Calculated properties

Crystal, Space group, Theory, Unit cell volume (10 atoms) [Å³]
strontium titanium molybdenum oxide Sr2TiMoO6, P4/mmm, CHGNet 0.3.0 (machine-learned potential), 129.6